Computed values

Compound	Space group	Functional	NN Cu–Cu separation [Å]	dNN(Y–Cu) [Å]	dNN(Mg–Cu) [Å]
Cu2MgY2	No. 127	r2SCAN	2.62	2.91	3.04